Computed values

tetragonal BPd2 (space group #141) was studied in r²SCAN, where its unit cell volume equals 158.3 Å³ and its number of atoms in the cell equals 12.
hexagonal As2CuNb6 (space group #189) was studied in MS-PBEl, where its unit cell volume equals 149.5 Å³ and its number of formula units Z equals 1.
Within HSE06, orthorhombic CaIr2Rh2Y (space group #44) is found to have a unit cell volume (Z = 2) of 210.4 Å³.
Within optB88-vdW, HfNbTa2Ge2 (space group Cmcm) is found to have a unit cell volume (24 atoms) of 434.7 Å³.
hexagonal PtSnZn2 (space group #194) was studied in PBEsol, where its unit cell volume equals 139.0 Å³, its number of atoms in the cell equals 8 and its volume per atom equals 17.37 Å³.
triclinic As3Mg2PSn2 (space group #1) was studied in PBEsol, where its unit cell volume equals 214.7 Å³ and its number of formula units Z equals 1.
Within PET-MAD-S 1.6 (machine-learned potential), GeTe2 (space group P3121) is found to have a unit cell volume (9 atoms) of 308.8 Å³.
YHF (space group F-43m) was studied in PBE, where its unit cell volume (Z = 4) equals 158.2 Å³.
pyrite-type osmium ditelluride was studied in PBE, where its unit cell volume equals 270.7 Å³, its number of formula units Z equals 4 and its volume per atom equals 22.56 Å³.
tetragonal FO4PTe (space group #85) was studied in r2SCAN+D4, where its unit cell volume equals 194.3 Å³, its number of formula units Z equals 2 and its volume per atom equals 13.88 Å³.
TiTa2WN4 (space group P3m1) was studied in PBEsol, where its unit cell volume equals 81.64 Å³, its number of formula units Z equals 1 and its volume per atom equals 10.20 Å³.
GaAl2BN4 (space group I-42m) was studied in PBEsol+D3(BJ), where its unit cell volume equals 149.3 Å³, its number of atoms in the cell equals 16 and its volume per atom equals 9.329 Å³.
Within r²SCAN, trigonal Al2As3Ga (space group #164) is found to have a unit cell volume (12 atoms) of 221.5 Å³.
Ga4Al2O9 (space group P-3c1) was studied in r²SCAN, where its unit cell volume (30 atoms) equals 277.8 Å³ and its volume per atom equals 9.260 Å³.
Within PET-OMat-S (machine-learned potential), cubic Co3Pt (space group #221) is found to have a unit cell volume (Z = 1) of 48.69 Å³ and a volume per atom of 12.17 Å³.
Within r2SCAN+rVV10, KDy(CO3)2 (space group C2/c) is found to have a unit cell volume of 508.4 Å³, a number of atoms in the cell of 40 and a volume per atom of 12.71 Å³.